r2SCAN gives D03 triiron silicide a ρ of 7.31 g cm⁻³, an energy relative to competing phases of 15 meV per atom, a cohesive energy of the solid of 4.87 eV per atom and a density of states at the Fermi level of 0.69 per eV per atom. Experiment gives it a density of 7.191 g/cm³ (single crystal, 293 K).
r2SCAN predicts that SrPdCuSn2 (I-4m2) has a ρ of 7.07 g cm⁻³.
r2SCAN+rVV10 predicts that ZnGaPO (P3) has a ρ of 4.76 g cm⁻³, an energy relative to competing phases of 137 meV per atom, a cohesive energy of the solid of 3.75 eV per atom and a density of states at the Fermi level of 0.02 per eV per atom.
r2SCAN predicts that Co4Be2GeSi (P4/mmm) has a ρ of 7.54 g cm⁻³, an energy relative to competing phases of 14 meV per atom, a cohesive energy of the solid of 4.72 eV per atom and a density of states at the Fermi level of 0.28 per eV per atom.
r2SCAN predicts that TaNb4Cd5 (Amm2) has a ρ of 9.48 g cm⁻³, an energy relative to competing phases of 46 meV per atom, a cohesive energy of the solid of 3.86 eV per atom and a density of states at the Fermi level of 0.66 per eV per atom.
r2SCAN+rVV10 predicts that Ge44Te18Se7S31 glass (remark: a learned potential made the glass) has a mass density of 4.302 g cm⁻³, an E of 27.678 GPa, a mean number of nearest neighbours of 2.847, an average nearest-neighbor bond length of 2.447 Å and a formation energy per atom of -0.118 eV per atom.
r2SCAN gives La6Tl4AlGa (C2/m) a ρ of 8.019 g cm⁻³, an average distance from each atom to its closest neighbor of 3.351 Å, a length of lattice vector a of 16.65 Å, a lattice parameter b of 5.539 Å, a c-axis lattice parameter of 9.603 Å and a lattice angle β of the conventional cell of 125.2 °.
r2SCAN+rVV10 gives Sr9Bi2Te6 (P-3m1) a ρ of 5.01 g cm⁻³, an energy relative to competing phases of 76 meV per atom and a cohesive energy of the solid of 3.92 eV per atom.
r2SCAN gives ZrRuPdAl (F-43m) (remark: elastically unstable) a ρ of 8.50 g cm⁻³.
r2SCAN+U predicts that ThVO3 (Pnma) has a ρ of 8.69 g cm⁻³ and an energy relative to competing phases of 85 meV per atom.
r2SCAN gives Os4Si3Ge (R3) a ρ of 13.81 g cm⁻³, an average distance from each atom to its closest neighbor of 2.388 Å, a length of lattice vector a of 6.750 Å, a c-axis lattice parameter of 8.388 Å and an average distance from the Os site to its 13 nearest neighbors of 2.747 Å.
r2SCAN gives HfSeS (P3m1) a ρ of 6.39 g cm⁻³, an energy relative to competing phases of 2 meV per atom and a cohesive energy of the solid of 5.63 eV per atom.